First-principles data

Crystal  Symmetry  Theory  Result
trigonal CdSnF6  P312  PET-MAD-S 1.6 (machine-learned potential)  cell volume 117.0 Å³; number of formula units Z 1
monoclinic In2GaAl2N5  Cm  PET-OMat-S+D3(BJ) (machine-learned potential)  cell volume (20 atoms) 250.6 Å³; volume per atom 12.53 Å³
CdZn2Te3  Cc  PBEsol  cell volume 715.9 Å³; number of atoms in the cell 24; volume per atom 29.83 Å³
monoclinic CsTeSe3  P2_1/c  PET-OMAD-S (machine-learned potential)  cell volume (Z = 4) 643.5 Å³
hexagonal Zn3Al  P6_3/mmc  r2SCAN+SOC  cell volume 119.1 Å³; number of formula units Z 2; volume per atom 14.89 Å³
tetragonal La4AgHgCu2Sb8  I-42m  PBE  cell volume 844.6 Å³; number of atoms in the cell 32
monoclinic K3Ba2PuO6  C2/m  r2SCAN  cell volume (Z = 2) 459.6 Å³
hexagonal BN  P-6m2  LDA  cell volume (Z = 2) 34.86 Å³; volume per atom 8.716 Å³
trigonal Gd2Co5Si8  P-3m1  PBE+U  cell volume (Z = 1) 213.3 Å³; volume per atom 14.22 Å³
orthorhombic ordered PbS0.75Se0.25  Pmmm  WC  cell volume 215.2 Å³; number of atoms in the cell 8
orthorhombic CSi3O8  Cmmm  PBEsol  cell volume 180.0 Å³; number of formula units Z 2; volume per atom 7.498 Å³
triclinic CuHg2GaTe2SeS  P1  vdW-DF3-opt1  cell volume (Z = 1) 216.6 Å³; volume per atom 27.07 Å³
tetragonal CsK2As  P4/mmm  PBE  cell volume (4 atoms) 308.8 Å³
tetragonal MoRu5Si4  P4/mmm  HSE06  cell volume (10 atoms) 125.9 Å³
gray tin (Sn)  -  SCAN  cell volume 279.1 Å³; number of atoms in the cell 8
cubic MgAgHgSn  F-43m  revPBE+D3(BJ)  cell volume (16 atoms) 332.4 Å³
CdInAlO4  Imma  r2SCAN+D3(BJ)-ATM  cell volume 336.2 Å³; number of atoms in the cell 28
trigonal CdZnSSe  P3m1  LDA  cell volume 92.13 Å³; number of formula units Z 1
cubic YBO3  Pm-3m  r2SCAN  cell volume (Z = 1) 41.48 Å³
orthorhombic Rb2Cu2HfTe4  C222  r2SCAN+rVV10  cell volume 558.4 Å³; number of atoms in the cell 18
rhombohedral CaPtF6  R-3  r2SCAN  cell volume (hexagonal axes, Z = 3) 351.4 Å³; volume per atom 14.64 Å³
Ba2ZrTiO6  P4mm  LDA  cell volume 134.1 Å³; number of atoms in the cell 10; volume per atom 13.41 Å³
monoclinic Ca6SeTe4S  C2/m  HSE06  cell volume (24 atoms) 716.8 Å³; volume per atom 29.87 Å³
hexagonal P4O10  R3c  rev-vdW-DF2  cell volume (hexagonal axes) 1201 Å³; number of atoms in the cell 84; volume per atom 14.30 Å³